First-principles data

At the PET-MAD-S 1.6 (machine-learned potential) level, Sn2GeSi2 (R3m) shows a unit-cell volume (hexagonal axes, 30 atoms) of 793.7 Å³.